First-principles data

crystal & symmetry & theory & result \\
\hline
AgSeF$_6$ & P312 & DFT (r2SCAN) & ΔE$_{hull}$ 86 meV per atom; cohesive energy (E$_{coh}$) 2.87 eV per atom; electronic DOS g(E$_F$) 0.27 per eV per atom; Sommerfeld parameter γ from the bare DOS at E$_F$ 5.04 mJ/(mol K²); ρ 4.22 g/cm³ \\
MnCo$_5$Ge$_3$ & P6$_3$/mcm & DFT (r2SCAN) & ΔE$_{hull}$ 149 meV per atom; cohesive energy (E$_{coh}$) 4.30 eV per atom; electronic DOS g(E$_F$) 0.39 per eV per atom; Sommerfeld parameter γ from the bare DOS at E$_F$ 8.19 mJ/(mol K²); ρ 8.84 g/cm³ \\
HfZr$_2$C$_2$ & C2/c & DFT (r2SCAN) & ΔE$_{hull}$ 54 meV per atom; cohesive energy (E$_{coh}$) 7.44 eV per atom; electronic DOS g(E$_F$) 0.45 per eV per atom; Sommerfeld parameter γ from the bare DOS at E$_F$ 5.35 mJ/(mol K²); ρ 8.26 g/cm³; formation energy per atom including spin-orbit coupling -0.847 eV per atom \\
Ca4Zn2In & R-3m & DFT (r2SCAN) & ΔE$_{hull}$ 94 meV per atom; cohesive energy (E$_{coh}$) 2.22 eV per atom; electronic DOS g(E$_F$) 0.70 per eV per atom; Sommerfeld parameter γ from the bare DOS at E$_F$ 11.55 mJ/(mol K²); ρ 3.34 g/cm³ \\
Y$_3$CoRu$_2$ & P4/mmm & DFT (r2SCAN) & ΔE$_{hull}$ 47 meV per atom; cohesive energy (E$_{coh}$) 5.19 eV per atom; electronic DOS g(E$_F$) 0.47 per eV per atom; Sommerfeld parameter γ from the bare DOS at E$_F$ 6.72 mJ/(mol K²); ρ 7.48 g/cm³ \\
BaPdZnIn$_2$ & P4/nmm & DFT (r2SCAN) & ΔE$_{hull}$ 102 meV per atom; cohesive energy (E$_{coh}$) 3.01 eV per atom; electronic DOS g(E$_F$) 0.64 per eV per atom; Sommerfeld parameter γ from the bare DOS at E$_F$ 7.55 mJ/(mol K²); ρ 7.10 g/cm³ \\
ZnAl & R$\bar{3}$m & DFT (r2SCAN) & ΔE$_{hull}$ 30 meV per atom; cohesive energy (E$_{coh}$) 2.50 eV per atom; electronic DOS g(E$_F$) 0.29 per eV per atom; Sommerfeld parameter γ from the bare DOS at E$_F$ 1.34 mJ/(mol K²); ρ 5.02 g/cm³ \\
La$_3$Ir$_3$Ga$_8$ & Immm & DFT (r2SCAN) & ΔE$_{hull}$ 89 meV per atom; cohesive energy (E$_{coh}$) 4.71 eV per atom; electronic DOS g(E$_F$) 0.55 per eV per atom; Sommerfeld parameter γ from the bare DOS at E$_F$ 18.2 mJ/(mol K²); ρ 9.50 g/cm³; formation energy per atom including spin-orbit coupling -0.709 eV per atom \\
Ba8W3Re2O24 & R-3m & DFT (r2SCAN) & ΔE$_{hull}$ 48 meV per atom; cohesive energy (E$_{coh}$) 6.03 eV per atom; electronic DOS g(E$_F$) 0.29 per eV per atom; Sommerfeld parameter γ from the bare DOS at E$_F$ 25.5 mJ/(mol K²); ρ 7.34 g/cm³; formation energy per atom including spin-orbit coupling -2.685 eV per atom \\
SrCa3Zn8 & P3m1 & DFT (r2SCAN) & ΔE$_{hull}$ 37 meV per atom; cohesive energy (E$_{coh}$) 1.91 eV per atom; electronic DOS g(E$_F$) 0.43 per eV per atom; Sommerfeld parameter γ from the bare DOS at E$_F$ 12.1 mJ/(mol K²); ρ 5.02 g/cm³ \\
KAgZrTeSe$_2$ & P2$_1$/m & r²SCAN+rVV10 & ΔE$_{hull}$ 0.0 meV per atom; cohesive energy (E$_{coh}$) 4.18 eV per atom; electronic DOS g(E$_F$) 0.03 per eV per atom; Sommerfeld parameter γ from the bare DOS at E$_F$ 0.42 mJ/(mol K²); ρ 5.40 g/cm³; formation energy per atom including spin-orbit coupling -1.184 eV per atom \\
Ca$_2$CuRuO$_6$ & C2 & r²SCAN+U & ΔE$_{hull}$ 56 meV per atom; electronic DOS g(E$_F$) 0.08 per eV per atom; Sommerfeld parameter γ from the bare DOS at E$_F$ 1.8 mJ/(mol K²); ρ 5.06 g/cm³ \\
ScZrAl$_2$ & Cmmm & DFT (r2SCAN) & ΔE$_{hull}$ 44 meV per atom; cohesive energy (E$_{coh}$) 4.69 eV per atom; electronic DOS g(E$_F$) 0.62 per eV per atom; Sommerfeld parameter γ from the bare DOS at E$_F$ 5.88 mJ/(mol K²); ρ 4.10 g/cm³ \\
Sc$_2$FeZnC & P4/mmm & DFT (r2SCAN) & ΔE$_{hull}$ 45 meV per atom; cohesive energy (E$_{coh}$) 4.79 eV per atom; electronic DOS g(E$_F$) 0.56 per eV per atom; Sommerfeld parameter γ from the bare DOS at E$_F$ 6.60 mJ/(mol K²); ρ 4.84 g/cm³ \\
TiMn$_5$Co$_6$ & Immm & DFT (r2SCAN) & ΔE$_{hull}$ 32 meV per atom; cohesive energy (E$_{coh}$) 4.32 eV per atom; electronic DOS g(E$_F$) 0.60 per eV per atom; Sommerfeld parameter γ from the bare DOS at E$_F$ 16.9 mJ/(mol K²); ρ 7.94 g/cm³ \\
Ti$_6$FeIr & I4/mmm & DFT (r2SCAN) & ΔE$_{hull}$ 61 meV per atom; cohesive energy (E$_{coh}$) 5.29 eV per atom; electronic DOS g(E$_F$) 1.13 per eV per atom; Sommerfeld parameter γ from the bare DOS at E$_F$ 21.28 mJ/(mol K²); ρ 7.10 g/cm³; formation energy per atom including spin-orbit coupling -0.303 eV per atom \\
Cu3Zn2Al & Cmmm & DFT (r2SCAN) & ΔE$_{hull}$ 13 meV per atom; cohesive energy (E$_{coh}$) 3.20 eV per atom; electronic DOS g(E$_F$) 0.20 per eV per atom; Sommerfeld parameter γ from the bare DOS at E$_F$ 2.76 mJ/(mol K²); ρ 7.67 g/cm³ \\
LaPdCuGa$_2$ & I$\bar{4}$m2 & DFT (r2SCAN) & ΔE$_{hull}$ 46 meV per atom; cohesive energy (E$_{coh}$) 4.16 eV per atom; electronic DOS g(E$_F$) 0.85 per eV per atom; Sommerfeld parameter γ from the bare DOS at E$_F$ 10.05 mJ/(mol K²); ρ 7.78 g/cm³ \\
La$_4$Ir$_8$P$_7$ & P2$_1$/m & DFT (r2SCAN) & ΔE$_{hull}$ 0.0 meV per atom; cohesive energy (E$_{coh}$) 6.23 eV per atom; electronic DOS g(E$_F$) 0.35 per eV per atom; Sommerfeld parameter γ from the bare DOS at E$_F$ 15.6 mJ/(mol K²); ρ 11.34 g/cm³; formation energy per atom including spin-orbit coupling -1.140 eV per atom \\
La2Pt3InSi4 & P-4m2 & DFT (r2SCAN) & ΔE$_{hull}$ 20 meV per atom; cohesive energy (E$_{coh}$) 5.63 eV per atom; electronic DOS g(E$_F$) 0.31 per eV per atom; Sommerfeld parameter γ from the bare DOS at E$_F$ 7.2 mJ/(mol K²); ρ 9.50 g/cm³; formation energy per atom including spin-orbit coupling -1.022 eV per atom \\
Sc4AsPS2 & P2/m & DFT (r2SCAN) & ΔE$_{hull}$ 9 meV per atom; cohesive energy (E$_{coh}$) 5.45 eV per atom; electronic DOS g(E$_F$) 0.38 per eV per atom; Sommerfeld parameter γ from the bare DOS at E$_F$ 7.20 mJ/(mol K²); ρ 3.88 g/cm³ \\
Sc$_4$PS$_3$ & Cmmm & DFT (r2SCAN) & ΔE$_{hull}$ 2 meV per atom; cohesive energy (E$_{coh}$) 5.59 eV per atom; electronic DOS g(E$_F$) 0.45 per eV per atom; Sommerfeld parameter γ from the bare DOS at E$_F$ 8.56 mJ/(mol K²); ρ 3.54 g/cm³ \\
La4Bi2AsSe & P2/m & r²SCAN+rVV10 & ΔE$_{hull}$ 32 meV per atom; cohesive energy (E$_{coh}$) 5.15 eV per atom; electronic DOS g(E$_F$) 0.31 per eV per atom; Sommerfeld parameter γ from the bare DOS at E$_F$ 5.84 mJ/(mol K²); ρ 7.23 g/cm³; formation energy per atom including spin-orbit coupling -1.670 eV per atom \\
Cu$_8$Au$_4$In & Pmm2 & DFT (r2SCAN) & ΔE$_{hull}$ 93 meV per atom; cohesive energy (E$_{coh}$) 3.62 eV per atom; electronic DOS g(E$_F$) 0.32 per eV per atom; Sommerfeld parameter γ from the bare DOS at E$_F$ 9.6 mJ/(mol K²); ρ 12.23 g/cm³; formation energy per atom including spin-orbit coupling 0.002 eV per atom \\